Simulation summary

At the r2SCAN+U level, the (1-12) triclinic FeNa4O4 surface [P-1, no. 2] (top layer O (out of Na4O4), then Na (out of Na2FeO2), NaFeO2 (out of Na2FeO2), Na4O3 (out of Na4O4) and Na2FeO2, from the bulk band edges) shows a VBM depth below vacuum of 4.45 eV.

According to r2SCAN+rVV10, the (010) orthorhombic InScS3 surface [Cmc2_1, no. 36] (top layer S, then InS, from the bulk band edges) has a VBM depth below vacuum of 6.50 eV.